Computed values

1. RbHgBrF2 (P21/m): r²SCAN+rVV10 calculated band-gap energy 2.73 eV
2. CuMnVS4 (Imma, #74): hybrid DFT (HSE06) calculated bandgap Eg for a single spin orientation 1.25 eV
3. Ca2Ir12P7 (P-3): DFT (r2SCAN) unscreened Drude plasma frequency ħω_p 2.28 eV, lowest principal unscreened plasma frequency 2.09 eV, position of the lowest plasmon resonance 21.79 eV, percentage of solar radiation absorbed by an opaque slab 50 %, visible light transmittance of a 10 nm film 23 %, hyperbolic window width 0.00 eV
4. TiRuNiAl (F-43m, #216), lattice parameters set to TiFeNiAl values: DFT (r2SCAN) (remark: without LO-TO splitting) highest-frequency Γ mode without LO–TO splitting 364 1/cm
5. K2LaYO4 (P2/m, #10), strained +1.12% in shear between [010] and [001]: DFT-PBEsol lowest Γ-point phonon frequency excluding acoustic modes (imaginary reported as negative) 86.65 1/cm, orientationally averaged electronic relative permittivity εr,∞ 3.704, static refractive index n(0) averaged over directions 1.925
6. Ag5PO4 (Pmn21, #31): r²SCAN+rVV10 magnetic moment per atom 0.00 μB/atom
7. ordered Mo3Ge0.75Si0.25 (Pmmm, #47): DFT (r2SCAN) cell volume per atom 14.9 A^3/atom
8. Cs2Sn(PO4)2 (P-3, #147): DFT (r2SCAN) n-type DOS effective mass 0.59 m0, conduction-band effective DOS at 300 K 1.1e+19 per cm³, splitting between the lowest and second-lowest conduction bands 1.19 eV, hole effective mass mh* 11 m0, valence band DOS mass 20 m0, effective density of states in the valence band at 300 K 2.2e+21 per cm³
9. YCu4Al2(101) (I4/mmm, #139), d_slab = 11.9 Å: HISS calculated band-gap energy 0.00 eV
10. BiSbO4 (Cmmm): r²SCAN+SOC calculated min. direct gap 2.306 eV
11. cubic Laves phase PrPt2: r²SCAN, corrected for spin-orbit coupling enthalpy of formation -1.08 eV per atom
12. RbCl5 (Cm, #8): r²SCAN+rVV10 CBM effective mass 1.60 m0